Computed values

r²SCAN predicts that LaRh₄O₈ (C2/m) has an energy above hull of 80 meV/atom, a cohesive energy of 5.13 eV/atom, a states at Fermi level of 0.16 per eV per atom, an unenhanced Sommerfeld coefficient of 4.8 mJ/(mol K²) and a density of 6.16 g/cm³.

PBEsol+DMFT predicts that YTi2Ru3 (P4/mmm) has an electronic heat capacity coefficient γ of 6.018 mJ/(mol K²).

r²SCAN predicts that MgMoPt2 (P4/mmm) has an energy above hull of 65 meV/atom, a cohesive energy of 5.24 eV/atom, a states at Fermi level of 0.51 per eV per atom, an unenhanced Sommerfeld coefficient of 4.84 mJ/(mol K²), a density of 13.82 g/cm³ and a formation energy with spin-orbit coupling of -0.550 eV/atom.

r²SCAN gives Ta₅Al₃C (P6₃/mcm) an energy above hull of 42 meV/atom, a cohesive energy of 6.87 eV/atom, a states at Fermi level of 0.30 per eV per atom, an unenhanced Sommerfeld coefficient of 6.30 mJ/(mol K²), a density of 11.95 g/cm³ and a formation energy with spin-orbit coupling of -0.421 eV/atom.

r²SCAN predicts that Pd6Zn2Bi (C2/m) has an energy above hull of 94 meV/atom, a cohesive energy of 3.63 eV/atom, a states at Fermi level of 0.54 per eV per atom, an unenhanced Sommerfeld coefficient of 11.52 mJ/(mol K²), a density of 11.22 g/cm³ and a formation energy with spin-orbit coupling of -0.293 eV/atom.

r²SCAN predicts that ScMn₃Rh₃P₄ (P6̄m2) has an energy above hull of 14 meV/atom, a cohesive energy of 4.87 eV/atom, a states at Fermi level of 0.14 per eV per atom, an unenhanced Sommerfeld coefficient of 3.5 mJ/(mol K²) and a density of 6.96 g/cm³.

r2SCAN+rVV10 gives Rb₂NbBr₈ (C2/m) an energy above hull of 127 meV/atom, a cohesive energy of 3.03 eV/atom, a states at Fermi level of 0.18 per eV per atom, an unenhanced Sommerfeld coefficient of 4.7 mJ/(mol K²) and a density of 3.48 g/cm³.

r²SCAN gives Mn₄Co₃Rh (I4/mmm) an energy above hull of 78 meV/atom, a cohesive energy of 4.24 eV/atom, a states at Fermi level of 0.66 per eV per atom, an unenhanced Sommerfeld coefficient of 12.40 mJ/(mol K²) and a density of 8.56 g/cm³.

r2SCAN+rVV10 predicts that Ca2CdSb2 (Pnma) has an isochoric heat capacity (50 K) of 55.5 J/(mol K), an isochoric heat capacity (100 K) of 95.5 J/(mol K), an isochoric heat capacity (200 K) of 116.0 J/(mol K), an isochoric heat capacity (298 K) of 120.5 J/(mol K), an isochoric heat capacity (600 K) of 123.5 J/(mol K) and an isochoric heat capacity (1000 K) of 124.5 J/(mol K).

r²SCAN gives Nb2RhIr3 (Cmmm) an energy above hull of 3 meV/atom, a cohesive energy of 7.24 eV/atom, a states at Fermi level of 0.51 per eV per atom, an unenhanced Sommerfeld coefficient of 7.14 mJ/(mol K²), a density of 15.81 g/cm³ and a formation energy with spin-orbit coupling of -0.626 eV/atom.

r²SCAN gives CoTe (P6₃/mmc) an energy above hull of 86 meV/atom, a cohesive energy of 3.54 eV/atom, a states at Fermi level of 0.31 per eV per atom, an unenhanced Sommerfeld coefficient of 1.46 mJ/(mol K²), a density of 8.30 g/cm³ and a formation energy with spin-orbit coupling of -0.032 eV/atom. Experiment gives it a density of 8.8 g/cm³ (hexagonal, 298 K) and a formation enthalpy of -37.6 kJ/mol (NiAs type, 298 K).

r²SCAN predicts that Cu3Au-type Mn₃Sb has an isochoric heat capacity (50 K) of 31.6 J/(mol K), an isochoric heat capacity (100 K) of 69.2 J/(mol K), an isochoric heat capacity (200 K) of 90.4 J/(mol K), an isochoric heat capacity (298 K) of 95.2 J/(mol K), an isochoric heat capacity (600 K) of 98.8 J/(mol K) and an isochoric heat capacity (1000 K) of 99.2 J/(mol K).

r²SCAN gives Ca₂YCu₉ (P6₃/mmc) an energy above hull of 23 meV/atom, a cohesive energy of 3.74 eV/atom, a states at Fermi level of 0.45 per eV per atom, an unenhanced Sommerfeld coefficient of 12.7 mJ/(mol K²) and a density of 6.53 g/cm³.

r²SCAN predicts that La₅Rh₂Pt₂ (Cmce) has an energy above hull of 32 meV/atom, a cohesive energy of 5.58 eV/atom, a states at Fermi level of 0.51 per eV per atom, an unenhanced Sommerfeld coefficient of 10.89 mJ/(mol K²), a density of 9.20 g/cm³ and a formation energy with spin-orbit coupling of -0.906 eV/atom.

r²SCAN gives Ti₂VCo₃ (P4/mmm) an energy above hull of 4 meV/atom, a cohesive energy of 5.02 eV/atom, a states at Fermi level of 0.44 per eV per atom, an unenhanced Sommerfeld coefficient of 6.24 mJ/(mol K²) and a density of 6.94 g/cm³.

r²SCAN predicts that ZrNb₂Sn (Cmcm) has an energy above hull of 50 meV/atom, a cohesive energy of 5.75 eV/atom, a states at Fermi level of 0.80 per eV per atom, an unenhanced Sommerfeld coefficient of 7.56 mJ/(mol K²), a density of 7.99 g/cm³ and a formation energy with spin-orbit coupling of -0.301 eV/atom.

r²SCAN gives SrMg₅Pd₂ (Immm) an energy above hull of 12 meV/atom, a cohesive energy of 2.74 eV/atom, a states at Fermi level of 0.54 per eV per atom, an unenhanced Sommerfeld coefficient of 10.08 mJ/(mol K²) and a density of 3.82 g/cm³.

PBEsol+DMFT predicts that TiPdGe (P-62m) has an electronic heat capacity coefficient γ of 2.697 mJ/(mol K²).

PBEsol+DMFT predicts that MnFe₃Co (Imm2) has an electronic heat capacity coefficient γ of 38.195 mJ/(mol K²).

r2SCAN+rVV10 predicts that CH₃NH₃AsO₂·H₂O (P2₁) has an isochoric heat capacity (50 K) of 36 J/(mol K), an isochoric heat capacity (100 K) of 76 J/(mol K), an isochoric heat capacity (200 K) of 118 J/(mol K), an isochoric heat capacity (298 K) of 147 J/(mol K), an isochoric heat capacity (600 K) of 214 J/(mol K) and an isochoric heat capacity (1000 K) of 265 J/(mol K).

r²SCAN gives MgHgSi₂As₄ (I4̄) a volume at 300 K of 23.85 Å³/atom, a density at 300 K of 5.05 g/cm³, a static bulk modulus of 67 GPa, a bulk modulus at 0 K of 66 GPa, a bulk modulus at 300 K of 65 GPa and a heat capacity at constant pressure at 300 K of 180.8 J/(mol K).

r²SCAN gives Nb₄Mo₃Re (Pmmm) an energy above hull of 4 meV/atom, a cohesive energy of 6.47 eV/atom, a states at Fermi level of 0.53 per eV per atom, an unenhanced Sommerfeld coefficient of 9.92 mJ/(mol K²), a density of 10.6 g/cm³ and a formation energy with spin-orbit coupling of -0.195 eV/atom.

r2SCAN+rVV10 gives a-Si₀.₇₄C₀.₂₆ (mass density 2.414 g cm⁻³) (remark: a learned potential made the glass) a vibrational entropy at 300 K of 1.88 k_B per atom and a zero-point energy of 77.0 meV/atom.

r²SCAN gives HfZnGa (P63/mmc) an energy above hull of 17 meV/atom, a cohesive energy of 4.00 eV/atom, a states at Fermi level of 0.31 per eV per atom, an unenhanced Sommerfeld coefficient of 2.22 mJ/(mol K²), a density of 10.48 g/cm³ and a formation energy with spin-orbit coupling of -0.440 eV/atom.

r²SCAN gives tau-Ti₃Ni₂₀B₆ a vibrational entropy (50 K) of 23 J/(mol K), a vibrational entropy (100 K) of 142 J/(mol K), a vibrational entropy (200 K) of 426 J/(mol K), a vibrational entropy (298 K) of 652 J/(mol K), a vibrational entropy (600 K) of 1114 J/(mol K) and a vibrational entropy (1000 K) of 1473 J/(mol K).

r²SCAN gives YRu₄Si₂ (P4₂/mnm) an energy above hull of 53 meV/atom, a cohesive energy of 6.16 eV/atom, a states at Fermi level of 0.76 per eV per atom, an unenhanced Sommerfeld coefficient of 12.60 mJ/(mol K²) and a density of 8.51 g/cm³.

PBEsol+DMFT gives Ta₄Nb₃ (P6/mmm) an electronic heat capacity coefficient γ of 18.165 mJ/(mol K²).

r²SCAN predicts that Sc₆PdAl₃ (P2₁/m) has an energy above hull of 56 meV/atom, a cohesive energy of 4.36 eV/atom, a states at Fermi level of 0.84 per eV per atom, an unenhanced Sommerfeld coefficient of 19.7 mJ/(mol K²) and a density of 3.77 g/cm³.

PBEsol+DMFT gives TaV₃N₃ (C2/m) an electronic heat capacity coefficient γ of 15.771 mJ/(mol K²).

r²SCAN gives Zr₃Zn₂O (P4₁32) an energy above hull of 57 meV/atom, a cohesive energy of 4.94 eV/atom, a states at Fermi level of 0.69 per eV per atom, an unenhanced Sommerfeld coefficient of 9.72 mJ/(mol K²) and a density of 7.20 g/cm³.

r2SCAN+rVV10 gives PbYb2S4 (Pnma) an energy above hull of 93 meV/atom, a cohesive energy of 4.46 eV/atom, a states at Fermi level of 1.27 per eV per atom, an unenhanced Sommerfeld coefficient of 20.86 mJ/(mol K²), a density of 6.67 g/cm³ and a formation energy with spin-orbit coupling of -1.597 eV/atom. Experiment gives PbYb2S4 (phase not stated) a density of 6.902 g/cm³ (orthorhombic, X-ray density).

r²SCAN predicts that Ti8V2Fe (C2/m) has an energy above hull of 80 meV/atom, a cohesive energy of 4.65 eV/atom, a states at Fermi level of 0.67 per eV per atom, an unenhanced Sommerfeld coefficient of 17.4 mJ/(mol K²) and a density of 4.99 g/cm³.